r²SCAN+rVV10 predicts that Sr2TeI2 in P-3m1 has an electron mass (in the ab plane) of 0.44 m_e and an electron mass (along c) of 0.77 m_e. PBEsol gives GeSi2N4 in Fd-3m (at 2.5 GPa) a lowest optical phonon at the zone centre (negative if imaginary) of 260.4 cm⁻¹, a mean lattice thermal conductivity at 300 K of 96.15 W/(m K) and a mean lattice thermal conductivity at 300 K with a single isotope of each element of 106.2 W/(m K). r²SCAN predicts that monoclinic Hf3Au2Al4 in C2/m, no. 12 has an elastic constant (C46) of 3.7 GPa. r²SCAN predicts that Zr4Mo3 in P6/mmm has a nearest neighbours (Mo–Mo) of 2.62 Å and a nearest neighbours (Zr–Zr) of 2.75 Å. r²SCAN predicts that a random solid solution of La2Cu0.75Pd0.25O4 in I4/mmm, no. 139 has a mixing energy of -3.1 meV/atom, an interaction parameter of -0.114 eV per shared site, a net spin moment of 0.00 μB/atom, a density of 6.81 g/cm³ and a volume above Vegard's law of 0.0 %. HSE06 predicts that the (F_{O}–F_{O}) defect complex in cubic Y2O3 in Ia-3, no. 206 has a binding energy (positive if they attract) (Fermi level at the host's own trapped hole's level) of -0.28 eV, a binding energy (positive if they attract) (Fermi level at mid-gap) of -0.28 eV, a binding energy (positive if they attract) (Fermi level at the conduction band's bottom) of -0.14 eV and a binding energy (positive if they attract) (between neutral defects) of 0.49 eV. r²SCAN gives hexagonal MnNiAs in P-62m, no. 189 a rms displacement along one axis at 0 K (Mn) of 0.047 Å, a rms displacement along one axis at 0 K (Ni) of 0.046 Å and a rms displacement along one axis at 0 K (As) of 0.039 Å. r²SCAN with HSE06 band edges gives Be_{i} in wurtzite BeO (remark: further charges may be stable) an emission width at 300 K (hole capture at charge +1) of 1.15 eV. r²SCAN+rVV10 with HSE06 band edges gives Mg vacancy in SrMg2Bi2 in P-3m1 (in the growth that favours it most) a formation energy with Fermi level at valence band top (charge +2) of 2.38 eV, a formation energy with Fermi level at valence band top (charge 0) of 1.99 eV, a formation energy with Fermi level at valence band top (charge -1) of 2.01 eV and a formation energy with Fermi level at valence band top (charge -2) of 2.09 eV. r²SCAN+rVV10 predicts that a-ZTO (Sn:Zn = 59:41) (remark: a learned potential made the glass) has a Cahill-Pohl minimum thermal conductivity at 300 K of 0.98 W/(m K), a Cahill-Pohl minimum thermal conductivity at high temperature of 1.1 W/(m K), a longitudinal speed of sound of 5.28 km/s and a transverse speed of sound of 2.70 km/s. r²SCAN gives orthorhombic Ni5Ir in Amm2, no. 38 an elastic constant (C11) of 394 GPa, an elastic constant (C12) of 155 GPa, an elastic constant (C13) of 146 GPa, an elastic constant (C22) of 389 GPa, an elastic constant (C23) of 163 GPa and an elastic constant (C33) of 370 GPa. r²SCAN predicts that Ba3TeSe2 in Immm has a Frohlich mass (hole) of 0.63 m_e and a Frohlich mass (electron) of 0.45 m_e. r²SCAN gives hexagonal Hf6RuTe2 in P-62m, no. 189 an interband ε2 (0.5 eV) of 35, an interband ε2 (0.75 eV) of 38, an interband ε2 (1 eV) of 31, an interband ε2 (1.25 eV) of 33, an interband ε2 (1.5 eV) of 32 and an interband ε2 (2 eV) of 20. r²SCAN gives Ni3Al in P63/mmc an interband ε2 (0.5 eV) of 100, an interband ε2 (0.75 eV) of 77, an interband ε2 (1 eV) of 53, an interband ε2 (1.25 eV) of 44, an interband ε2 (1.5 eV) of 41 and an interband ε2 (2 eV) of 21. at 0 K, r²SCAN+rVV10 predicts that orthorhombic Cd2ZnSe3 in Imm2, no. 44 has a largest clamped Pockels coefficient r of 4.01 pm/V, a clamped n³r in the best direction of 67.0 pm/V and a largest clamped n³r over the permittivity along the field of 6.85 pm/V. PBEsol gives tetragonal AuInSn2 in P4/mmm, no. 123 a resistivity times mean free path, ρλ (along c) of 10.72 10⁻¹⁶ Ω m², a Poisson's ratio (Hill average) of 0.414, a longitudinal speed of sound in a polycrystal of 2.717 km/s, a transverse speed of sound in a polycrystal of 1.042 km/s and an elastic Debye temperature of 122.5 K. r²SCAN + SOC gives Ag3Mn(IO3)6 in P-1 a magnetic anisotropy constant of 0.28 MJ/m³, a magnetic anisotropy energy of 0.74 meV per magnetic atom and a spin magnetisation of 0.11 T. PBEsol predicts that cubic Y3InO in Pm-3m, no. 221 has a lowest optical phonon at the zone centre (negative if imaginary) of 114.5 cm⁻¹, an electron-phonon coupling constant λ of 0.318 and an electrons' mean free path at 300 K of 7.188 nm. HSE06 predicts that the (Ge_{Si}–S_{C}) defect complex in 4H-SiC in P63mc, no. 186 has a binding energy (positive if they attract) (Ge_Si(0) + S_C(+2) → Ge_Si–S_C(+2)) of -0.07 eV, a binding energy (positive if they attract) (Ge_Si(0) + S_C(+1) → Ge_Si–S_C(+1)) of -0.08 eV and a binding energy (positive if they attract) (Ge_Si(0) + S_C(0) → Ge_Si–S_C(0)) of -0.07 eV. r²SCAN predicts that N hopping between interstitial positions in diamond-cubic Ge (charge state +1) (remark: The final single points moved r2SCAN's barrier by -0.13 eV, so it depends on the k-points, or on which electronic state a run finds) has a migration barrier (in all three dimensions) of 0.58 eV. HSE06 + SOC gives electrons as charge carriers in trigonal BaSn2 in P-3m1, no. 164 a highest power factor over relaxation time (with a coefficient of at least 100 microvolt per K, 300 K) of 13 ×10¹⁰ W/(m K² s). r²SCAN gives tetragonal Sc2Pt4GaSi3 in P-4m2, no. 115 a states at the Fermi level of 0.50 per eV per atom. r²SCAN predicts that monoclinic GaSi3C3N in Pm, no. 6 (600 K) has a frequency below which heat is carried (50%) of 117 cm-1 and a frequency below which heat is carried (90%) of 362 cm-1. r²SCAN + SOC predicts that holes in monoclinic Cu3POSe3 in Cm, no. 8 (remark: The undoped crystal's own electrons and holes change the coefficient by 10 μV/K or more up to 10¹⁸ per cm³ at 600 K and up to 10¹⁹ at 900 K, and the second set's often at heavier doping and lower temperature too. Those values, of which some even have their sign reversed, hang on the gap, and on giving electrons and holes the same relaxation time. r2SCAN usually makes a gap too narrow. HSE06 gives these bands a gap of 1.28 eV) has a highest power factor over relaxation time (300 K) of 3.9 ×10¹⁰ W/(m K² s), a highest power factor over relaxation time (600 K) of 12 ×10¹⁰ W/(m K² s) and a highest power factor over relaxation time (900 K) of 23 ×10¹⁰ W/(m K² s).